First-principles data

Within r2SCAN meta-GGA, Mg4Pd2AgAu [R-3m] is found to have an optical dielectric constant (real part, 633 nm) of -12 and an imaginary dielectric function ε2(633 nm) of 5.4.
C2HgN2Se2 [P21/c] was studied in r2SCAN+D3(BJ)-ATM, where its volume equals 21.5 Å³ per atom.
CaMgOS [Pca21] was studied in r2SCAN meta-GGA, where its Pugh's ratio B/G equals 1.79, its longitudinal wave speed cL equals 7.15 km s⁻¹, its transverse elastic wave velocity vt equals 4.04 km s⁻¹, its mean sound velocity vm equals 4.50 km s⁻¹, its characteristic Debye temperature Θ equals 511 K and its minimum lattice thermal conductivity equals 1.2 W/m·K.
Within DFT (PBEsol), AlAs [P42/mnm] is found to have a median photon energy hν for optical transitions of 4.209 eV.
Within r2SCAN+rVV10, RbSc2Cl6 [C2/m] is found to have a conduction-band effective mass along the bc-plane normal of 2.4 m₀, an electron effective mass along b of 15 m₀ and a me* along c of 35 m₀.
Within r2SCAN+rVV10, Ba2NpCl8 [C2/m] is found to have a heat of formation of -2.62 eV atom⁻¹.
La6BiAs2S3 [C2/m] was studied in r2SCAN+rVV10, where its perceptual lightness L* equals 59, its a* (CIELAB colour) equals -4, its yellowness (b*) equals -3 and its chroma in the CIE L*a*b* colour space equals 5.
Cs2PbSnBi2 [P212121] was studied in HSE06 hybrid DFT, where its calculated smallest valence-to-conduction band separation at the same k-point equals 1.63 eV and its calculated electronic band gap Eg with SOC included equals 1.34 eV.
Within HSE06 hybrid DFT, A-La2O3 (under biaxial strain of +1.6% in the (10-10) plane) is found to have a calculated minimum vertical band gap of 5.374 eV. When La2O3 (C-form, Ia-3) is measured, the optical gap is 5.6 eV (film, onset of strong absorption, UV absorption edge).
Within r2SCAN+rVV10, K2Mg3Cl8 [C2/m] is found to have a phonon cutoff frequency of 380 cm⁻¹, a highest LO phonon frequency at Γ of 380 cm⁻¹, a mean phonon frequency of 174 cm⁻¹, a Debye temp. (from avg. phonon frequency) of 334 K, a maximum phonon gap of 0 cm⁻¹ and a zero-point energy (ZPE) of 32.4 meV per atom.
CuCdGaS3 [Cm] (under biaxial strain of -1.5% in the (001) plane) was studied in DFT (PBEsol), where its lowest optical phonon frequency at Γ (imaginary shown as negative) equals 55.33 cm⁻¹.
Within r2SCAN+rVV10, the (0001) surface of Bi2SnTe4 [R-3m] is found to have a surface energy per unit area of 0.15 J m⁻².
Within r2SCAN meta-GGA, CaAuGaAl [C2/m] is found to have a C46 of -0.1 GPa.
LaCuC [C2/m] was studied in r2SCAN meta-GGA, where its optical dielectric constant (real part, 633 nm) equals -2.9 and its imaginary dielectric function ε2(633 nm) equals 9.5.
The (10-1) surface of Ca3AgSn3 [C2/m] was studied in r2SCAN meta-GGA, where its surface energy per unit area equals 0.67 J m⁻².
K2BaOsO4 [I-4m2] was studied in r2SCAN meta-GGA, where its magnetization M equals 0.25 μB/atom.
Within DFT (PBEsol), PbSc2RuO6 [R3] is found to have a lowest optical phonon frequency at Γ (imaginary shown as negative) of 70.70 cm⁻¹.
Fe2(PO4)3 [R-3c] was studied in r2SCAN+U, where its rigidity modulus equals 33.2 GPa, its tensile modulus equals 88.2 GPa, its Poisson's ratio (μ) equals 0.33, its ρ_calc equals 2.69 g cm⁻³, its bulk modulus (K) equals 80.1 GPa and its universal anisotropy factor AU equals 1.5.
Within r2SCAN meta-GGA, a dilute Si impurity in TaRu3 [P-6m2] (remark: it replaces Ta) is found to have an enthalpy of solution at saturation of -0.49 eV and a volume difference relative to the pure host of -5.5 Å³ per solute atom.
Within HSE06 hybrid DFT, the (110) surface of Ni2Sc2O7 [Fd-3m] (top layer half a plane of O, then half a plane of NiSc, half a plane of O and NiScO3, from the bulk band edges) is found to have an E_vac − E_VBM of 7.51 eV.
Within r2SCAN+rVV10, C30H36N2O2 [P-1] is found to have a N quadrupolar coupling magnitude of 3.43 MHz and a highest nuclear quadrupole resonance frequency of nitrogen of 2.82 MHz.
ilmenite-type ZnSnO3 was studied in G0W0 from r2SCAN, before the exciton, where its calculated fundamental gap from G0W0 without electron–hole interaction equals 3.74 eV.
Within r2SCAN+rVV10, BaRhBi [C2/m] is found to have a C11 of 63.1 GPa, a C12 of 34.2 GPa, a C13 of 24.7 GPa, a C22 of 102 GPa, a C23 of 33.8 GPa and a C33 of 55.6 GPa.
Within DFT (PBEsol), MgCd2TeSe2 [C2/m] is found to have a volume of 23.3 Å³ per atom.